Computed values

Q: What does DFT (r2SCAN) give for Sr2Ir2Cu [Immm]?
A: The real part of the dielectric function at 633 nm is 0.65 and the dielectric loss factor ε″ at 633 nm wavelength is 11.

Task: estimate the r2SCAN+SOC result for ZrCuGe [P4/nmm].
Answer: enthalpy of formation -0.65 eV atom⁻¹

Q: What does r2SCAN+U give for ZnFeGaO4 [Imma]?
A: The net magnetization is 0.00 μB per atom.

Task: estimate the DFT (r2SCAN) result for Sc8IrAl2 [Immm].
Answer: distance between the nearest scandium and iridium atoms 2.59 Å, distance between the nearest scandium and aluminum atoms 3.02 Å and minimum Sc–Sc interatomic distance 3.06 Å

Task: estimate the DFT (r2SCAN) result for MnGa3 [Pnma].
Answer: logarithmic derivative of the magnetic moment with respect to volume 1.68 and bulk modulus (K) 64.5 GPa

Q: What does r2SCAN+rVV10 give for the rutile IrO2(101)/rhombohedral GeTe(11-20) interface (remark: this method failed a lab check: work of separation)?
A: The work of separation is 1.77 J m-2.

Q: What does DFT (r2SCAN) give for Y2MnGa6 [Fm-3m]?
A: The imaginary part of the dielectric constant due to interband transitions at 3 eV is 21 and the imaginary part of the dielectric constant due to interband transitions at 5 eV is 9.9.

Task: estimate the derived from diffusion Monte Carlo on cohesion (with LDA's fixed nodes) and from the RPA on formation and cohesion (on r2SCAN's orbitals) result for Ca2SBr2 [Pnma].
Answer: RPA underestimate of E_coh 0.28 eV atom⁻¹

Task: estimate the DFT (r2SCAN) result for Sr2Ag(BO3)2 [C2/m].
Answer: bulk modulus B0 80 GPa

Task: estimate the DFT (r2SCAN) result for Y2Fe7 [R-3m].
Answer: DOS at the Fermi level 0.65 per eV per atom

Task: estimate the hybrid DFT (HSE06) result for Cs4NaCr3Br12 [Im-3m].
Answer: computed energy gap for one spin direction 4.86 eV

Task: estimate the DFT (r2SCAN) result for the BaGdPd2P2(11-28) surface [P6_3/mmc].
Answer: work function φ 3.45 eV

Q: What does hybrid DFT (HSE06) give for negative charge carriers (e⁻) in NaCl-type ErBi?
A: The maximum power factor divided by relaxation time at 300 K is 1.1 ×10¹⁰ W/(m K² s), the maximum power factor divided by relaxation time at 600 K is 4.2 ×10¹⁰ W/(m K² s) and the maximum power factor divided by relaxation time at 900 K is 9.3 ×10¹⁰ W/(m K² s).

Q: What does DFT (r2SCAN) give for the Y/GaN(10-10) interface?
A: The interfacial energy γ is -2.21 J m-2.

Q: What does DFT (r2SCAN) give for CuPtF6 [P-1]?
A: The 11 component of the elastic stiffness tensor in Voigt notation is 63.6 GPa, the 12 component of the elastic stiffness tensor in Voigt notation is 24.2 GPa, the 13 component of the elastic stiffness tensor in Voigt notation is 41.0 GPa, the 22 component of the elastic stiffness tensor in Voigt notation is 58.9 GPa, the 23 component of the elastic stiffness tensor in Voigt notation is 43.9 GPa and the 33 component of the elastic stiffness tensor in Voigt notation is 99.5 GPa.

Task: estimate the r2SCAN+rVV10 and r2SCAN result for Sr2Ca2Sb2S [I4/mmm].
Answer: electron polaron coupling constant α 1.32, electron polaron stabilization energy 25 meV, m*_pol (electron) 0.37 m0, Frohlich coupling strength for holes 2.11, hole-polaron binding energy Eb 39 meV and average LO phonon energy 18 meV

Task: estimate the DFT-PBEsol result for Li2Hg2PSb [R3m] (-1.5% uniaxial strain along [1-100]).
Answer: volume 21.3 Å³ per atom

Task: estimate the OFR2 result for Y3C2 [R-3m].
Answer: volume 20.9 Å³ per atom

Task: estimate the DFT (r2SCAN) result for ScFeGa [Imma].
Answer: minimum Fe–Fe interatomic distance 2.53 Å, distance between the nearest iron and gallium atoms 2.55 Å and distance between the nearest scandium and iron atoms 2.92 Å

Task: estimate the r2SCAN+rVV10 result for C17H8Br2O3 [C2/c].
Answer: number of electrons in occupied 4p states per Br atom 5.0 and normalized first moment of the occupied Br 4p projected density of states about the VBM -2.32 eV

Q: What does DFT (r2SCAN) give for ScTaRu [I4/mmm]?
A: The mean imaginary part of the interband dielectric function from 800 to 2500 nm is 27.

Task: estimate the HSEsol result for NiSnF6 [R-3] (external pressure of 5 GPa).
Answer: net magnetization 0.25 μB per atom

Task: estimate the DFT (r2SCAN) result for ScMgIrCu [F-43m].
Answer: CIE L* 76, CIELAB a* (+ red, − green) 9, CIELAB yellow-blue coordinate b* 8 and C*ab 12

Q: What does LAK give for AuMgCu2 [P4/mmm] (at the lattice parameters of AuAgCu2)?
A: The D(E) averaged from about 0.2 eV below to about 0.2 eV above EF is 0.311 states/eV per atom and the Fermi-surface average of vF is 10.21 10⁵ m/s.

Q: What does r2SCAN with HSE06 band edges give for Sb on Sn's site in Cu2ZnSnS4 [I-42m] (in the growth that favours it most)?
A: The defect formation energy at mid-gap is 0.95 eV.

Q: What does DFT (r2SCAN) give for Sr2(NO3)(OH)3 [P-62m] (remark: without LO-TO splitting)?
A: The highest optical phonon frequency at Γ is 3801 cm⁻¹.

When MnO2 (β, P42/mnm) is measured, the band gap is 0.26 eV.
Q: What does r2SCAN+U give for ramsdellite MnO2 [Pnma]?
A: The computed direct band gap is 1.85 eV.

Task: estimate the DFT (r2SCAN) result for K3TcO3 [Cmcm].
Answer: energy above the convex hull 0.0 meV atom⁻¹, cohesive energy of the solid 4.02 eV atom⁻¹ and volumetric mass density 3.07 g/cm^3

Q: What does DFT (r2SCAN) give for the (010) surface of Sn5O2(PO4)2 [P-1] (ending in O over O and 2 Sn)?
A: The surface formation energy is 0.26 J m-2.

Q: What does PET-OMat-S (machine-learned potential) give for Sc5Sb3PSe [Cm]?
A: The Voigt–Reuss–Hill shear modulus is 40.76 GPa, the Young's modulus (Voigt–Reuss–Hill average) is 102.7 GPa, the highest Γ-point phonon frequency of the simulation cell is 296.9 cm⁻¹, the formation energy referenced to the I4/m phases of Sc5Sb4Se and Sc5P4Se is 28.48 meV atom⁻¹, the Poisson's ratio (Voigt–Reuss–Hill average) is 0.260 and the isotropic aggregate VP is 5.009 km s⁻¹.

Q: What does r2SCAN+rVV10 shifted to the HSE06 gap give for Cs2RbAs [P6_3/mmc]?
A: The static refractive index n(0) is 2.67, the optical permittivity ε_opt is 7.14, the refractive index at a wavelength of 589 nm is 2.35, the long-wavelength refractive-index anisotropy is 0.048, the optical birefringence at 589 nm is 0.534 and the photon energy hν at the 1 per micron onset of direct absorption is 0.88 eV.

Measurements on undoped BaSnO3 (perovskite, Pm-3m) find a band gap of 3.1 eV.
Q: What does hybrid DFT (HSE06) give for a boron-on-tin substitution in cubic BaSnO3 (sublattice concentration 1/8)?
A: The computed max. energy gap near EF is 2.067 eV, the computed energy of the lowest unoccupied state relative to the highest occupied state is 0.000 eV, the net magnetic moment of the simulation cell (spin only) is 1 μ_B and the largest local spin magnetic moment μ_spin is 0.226 μ_B.